DFT results

r2SCAN predicts that CaCoSi (P4/nmm, #129) has a unit cell volume (Z = 2) of 109.3 Å³.
PBE+U predicts that Cs2CuMnF6 (R3m, #160) has a unit cell volume (hexagonal axes) of 1048 Å³, a number of formula units Z of 6 and a volume per atom of 17.47 Å³.